1. erbium oxyfluoride (ErOF) [P4/nmm, tetragonal]: PBEsol+SOC (remark: other calculations of this phase find no net moment) net magnetisation per formula unit 2.85 μB
2. EuNi9Sn2 [P4/mbm]: PBE+U (remark: another spin order may be lower) net moment 5.84 μB/formula unit
3. NaI3O8 [P-4, tetragonal]: DFT (r2SCAN) net magnetic moment 0.00 μB/formula unit
4. intermetallic TaFe2Rh [Fm-3m, cubic]: DFT (r2SCAN) total spin moment 5.4 μB per formula unit
5. WFe2CoP2 [Pmn21]: revTPSS net moment per formula unit 1.5 μB
6. Ga3CuAs2Se2 [P-4m2, tetragonal]: r²SCAN+rVV10 magnetic moment 0.00 μB/formula unit
7. AgCuHgGaS4 [I-4]: DFT (r2SCAN) net magnetisation per formula unit 0.00 μB
8. spessartine (Al2Mn3Si3O12): r²SCAN+U net magnetic moment 0.00 μB per formula unit